At the PBEsol+DMFT level, the orthorhombic Pt₅NiCu₆ (001) surface (Immm) (d_slab = 11.4 Å) shows a γ_el of 26.71 mJ/(mol K²).
According to DFT (r2SCAN), YZnAsO (R-3m) has a C_V,m at 50 K of 22.8 J/(mol K), a C_V,m at 100 K of 53.2 J/(mol K), a C_V,m at 200 K of 80.4 J/(mol K), a C_V,m at 298 K of 89.6 J/(mol K), a C_V,m at 600 K of 97.2 J/(mol K) and a C_V,m at 1000 K of 98.8 J/(mol K).
At the PBEsol+DMFT level, Ni4CuAg (P-1) shows a γ_el of 95.28 mJ/(mol K²).
At the DFT (r2SCAN) level, rhombohedral ZnGaAsS (R3m) shows a vib. entropy (50 K) of 12.8 J/(mol K), a vib. entropy (100 K) of 40.0 J/(mol K), a vib. entropy (200 K) of 89.2 J/(mol K), a vib. entropy (298 K) of 124.0 J/(mol K), a vib. entropy (600 K) of 190.8 J/(mol K) and a vib. entropy (1000 K) of 241.2 J/(mol K).
At the DFT (r2SCAN) level, monoclinic Bi₂GeO₅ (Cm) shows a C_V,m at 50 K of 43.2 J/(mol K), a C_V,m at 100 K of 79.2 J/(mol K), a C_V,m at 200 K of 129.6 J/(mol K), a C_V,m at 298 K of 157.6 J/(mol K), a C_V,m at 600 K of 186.4 J/(mol K) and a C_V,m at 1000 K of 194.4 J/(mol K).
At the DFT-PBEsol level, orthorhombic Ga₅P₄As (Imm2) shows a lowest optical-branch frequency at the BZ center (negative for an imaginary mode) of 69.75 cm-1, an orientationally averaged electronic relative permittivity ε_r,∞ of 11.20, an average linear thermal expansion coefficient at 300 K of 4.767 ppm/°C, a Gruneisen gamma at 300 K of 0.653, a heat capacity at 300 K under constant pressure of 221.8 J/(mol K) and an entropy at 298.15 K of 279.1 J/(mol K).
According to PBEsol+DMFT, rhombohedral TaNiSi₄ (R-3m) has a γ_el of 7.248 mJ/(mol K²).
At the DFT (r2SCAN) level, ZrMnNi (Amm2) shows an energy above the convex hull of 29 meV atom⁻¹, a crystal binding energy relative to isolated atoms of 4.82 eV/atom, a density of states at the Fermi level of 0.61 per eV per atom, an unenhanced Sommerfeld coefficient γ of 4.32 mJ/(mol K²) and a volumetric mass density of 7.45 g/cm3.
At the PBEsol+DMFT level, tetragonal HfTiRhCu₃ (P4mm) shows a γ_el of 11.670 mJ/(mol K²).
According to PBEsol+DMFT, Co2Ni2GeSi (P4mm) (on the lattice of Pd2Ni2GeSi) has a γ_el of 56.748 mJ/(mol K²).
At the DFT (r2SCAN) level, orthorhombic CuPtS₂ (Pmna) shows an energy above the convex hull of 34 meV atom⁻¹, a crystal binding energy relative to isolated atoms of 4.26 eV/atom, a density of states at the Fermi level of 0.30 per eV per atom, an unenhanced Sommerfeld coefficient γ of 2.80 mJ/(mol K²), a volumetric mass density of 7.33 g/cm3 and an energy of formation including the spin-orbit interaction of -0.370 eV/atom.
According to DFT (r2SCAN), LaHfPt (P4/nmm) has an energy above the convex hull of 0.0 meV atom⁻¹, a crystal binding energy relative to isolated atoms of 6.25 eV/atom, a density of states at the Fermi level of 0.75 per eV per atom, an unenhanced Sommerfeld coefficient γ of 5.31 mJ/(mol K²), a volumetric mass density of 11.16 g/cm3 and an energy of formation including the spin-orbit interaction of -0.934 eV/atom.